{"compound": "Co3Al2B2", "space_group": "#65", "method": "r²SCAN with spin-orbit coupling, self-consistent", "magnetic anisotropy constant K (r²SCAN, self-consistent) [MJ/m³]": 0.16, "magnetocrystalline anisotropy energy (MAE) per magnetic atom from self-consistent r²SCAN calculations [meV]": 0.023}